First-principles data

Hf3TaNb2Au2 intermetallic (I4mm)
functional: MS1
unit cell volume: 297.6 Å³
number of atoms in the cell: 16

HfZr2Ti3N6 (hafnium zirconium titanium nitride) (C2/m)
functional: PET-OMat-S (machine-learned potential)
cell volume: 262.7 Å³
number of formula units Z: 2
volume per atom: 10.95 Å³